Simulation summary

C13H12F3NO2 (P21); HSE06 hybrid DFT; calculated smallest direct band-gap energy E_g,dir 4.47 eV; calculated band gap in the presence of spin-orbit coupling 4.40 eV
Mo15S19Sn2 (P63/m); HSE06 hybrid DFT; calculated electronic band gap 0.00 eV
Ga2In3Sn3 (Immm); r2SCAN meta-GGA; bandwidth of hyperbolic dispersion 0.00 eV; absorptive part ε_2 of the interband dielectric function averaged from 800 to 2500 nm 74
C3HfTi2 (Immm), dilute solid solution of rhodium; r2SCAN meta-GGA; dissolution energy of rhodium 1.75 eV; Rh dissolution enthalpy under solute-saturated conditions 2.17 eV; change in supercell volume due to one Rh atom -5.4 Å^3